DFT-r2SCAN gives selenium dissolved at low concentration in tetragonal TiNbN2 (space group P4/mmm, No. 123) a heat of solution of Se on N's site of 1.92 eV, a heat of solution of Se on N's site at saturation of 3.35 eV and a change of volume by one atom of Se on N's site of 14.5 Å³.